Computed values

When hafnium vanadium silicide (HfVSi) (space group P4/nmm) is calculated with PBEsol, the volume of the conventional unit cell is 93.90 Å³, the number of atoms in the cell is 6 and the volume per atom is 15.65 Å³.

We ran MACE-MPA-0 (machine-learned potential) on hafnium zirconium titanium oxide (Hf2ZrTiO8) (space group P-42m) and found that its volume of the conventional unit cell is 132.5 Å³ and its number of formula units Z is 1.

We ran r2SCAN on LiCuInAlTeS3 (space group P1) and found that its cell volume is 180.1 Å³ and its number of atoms in the cell is 8.

We ran r2SCAN on silver cadmium fluoride (Ag6CdF12) (space group R-3) and found that its cell volume V (hexagonal axes) is 848.7 Å³ and its number of atoms in the cell is 57.

When Zn2TeSe (space group P-4m2) is calculated with Stillinger-Weber (force field), the unit cell volume is 102.6 Å³, the number of formula units Z is 1 and the volume per atom is 25.64 Å³.

When marcasite-type iron diselenide is calculated with SevenNet-0 (machine-learned potential), the unit-cell volume (Z = 2) is 100.2 Å³ and the volume per atom is 16.70 Å³.

We ran r²SCAN+D4 on arsenic(III) selenide (space group R3c) and found that its unit cell volume (hexagonal axes) is 874.2 Å³ and its number of formula units Z is 6.

We ran optB86b-vdW on copper titanium selenide (CuTiSe2) (space group Pm) and found that its cell volume V (Z = 2) is 153.5 Å³ and its volume per atom is 19.19 Å³.

We ran PBEsol on the Mn-Ga-Al compound Mn4GaAl (space group Cmmm) and found that its unit-cell volume (12 atoms) is 134.9 Å³.

When the Mo-Co compound MoCo2 (space group Fd-3m) is calculated with r²SCAN+rVV10, the unit-cell volume is 293.3 Å³ and the number of formula units Z is 8.

When NbTa2Ru3 (space group Cmmm) is calculated with r²SCAN+rVV10, the conventional cell volume is 189.1 Å³ and the number of formula units Z is 2.

We ran r²SCAN+rVV10 on K4TeS2 (space group R-3m) and found that its cell volume (hexagonal axes) is 693.2 Å³, its number of formula units Z is 3 and its volume per atom is 33.01 Å³.